First-principles data

Crystal	Symmetry	Case	Method	Result	experimental value
hexagonal Sr5Bi3	P6_3/mcm, hexagonal	-	r2SCAN+rVV10	energy above hull 0.0 meV/atom; cohesive energy 3.27 eV/atom; states at Fermi level 0.05 per eV per atom; unenhanced Sommerfeld coefficient 0.96 mJ/(mol K²); density 5.84 g/cm³; formation energy with spin-orbit coupling -1.074 eV/atom	density = 5.77 g/cm³ (Mn5Si3 type, X-ray diffraction)
MnFeTi2O6	P1	-	r2SCAN+U	isochoric heat capacity (50 K) 19 J/(mol K); isochoric heat capacity (100 K) 69 J/(mol K); isochoric heat capacity (200 K) 150 J/(mol K); isochoric heat capacity (298 K) 191 J/(mol K); isochoric heat capacity (600 K) 232 J/(mol K); isochoric heat capacity (1000 K) 243 J/(mol K)	-
monoclinic Hf2ZrTi3N6	C2/m, monoclinic	at 6 GPa	PBEsol+DMFT	electronic heat capacity coefficient γ 11.38 mJ/(mol K²)	-
monoclinic ZrW2NbC4	C2/m, monoclinic	-	PBEsol+DMFT	electronic heat capacity coefficient γ 5.056 mJ/(mol K²)	-